crystal	symmetry	system	method	mean of the two principal surface stresses (tension positive) [N/m]
CdSr2As2	No. 36	(1 3 0) surface, Sr termination above Cd	r²SCAN+rVV10	0.5
Sc5As4Se	No. 71	(0 1 0) surface, Sc5As4Se termination above Sc5As4Se	r²SCAN	1.7